{"compound": "intermetallic Mg3MnFe2Pt6", "space_group": "Cmmm, #65", "method": "MACE-MPA-0 (machine-learned potential)", "remark": "not the ground state", "volume of the unit cell (24 atoms) [Å³]": 363.1}